OsRuFe6C8 in R3 was studied in GGA-PBE (remark: doubtful: it includes the strain energy of another functional's geometry), where its RuFe3C4–OsFe3C4 mixing energy (R3 endmembers as reference) equals -0.290 meV atom⁻¹.